| crystal | symmetry | functional | remark | result |
|---|---|---|---|---|
| Sc<sub>14</sub>ZrIn | No. 38 | r2SCAN meta-GGA | - | magnetic moment 1.19 μB/formula unit |
| NbCo<sub>4</sub>Cu | No. 216 | r2SCAN meta-GGA | - | magnetic moment 5.48 μB per formula unit |
| MgHgZn2Se4 | I-42m | r2SCAN meta-GGA | - | total spin moment per formula unit 0.00 μB |
| HfSiF<sub>8</sub> | No. 29 | r2SCAN+rVV10 | - | net magnetic moment 0.00 μB per formula unit |
| BaPb<sub>2</sub>O<sub>3</sub> | No. 8 | r2SCAN+rVV10 | - | total spin moment 0.00 μB/formula unit |
| Mn<sub>4</sub>Ir<sub>2</sub>Pd<sub>4</sub>Si | No. 107 | r2SCAN meta-GGA | - | total magnetic moment per formula unit 0.00 μB |
| YMg<sub>2</sub>Cr<sub>3</sub>S<sub>8</sub> | No. 166 | r2SCAN meta-GGA | - | magnetic moment 0.00 μB/formula unit |
| RuAu3 | P-6m2 | r2SCAN meta-GGA | doubtful: the run may have ended in a false, metastable or unconverged electronic or spin state | total magnetic moment per formula unit 0.01 μB |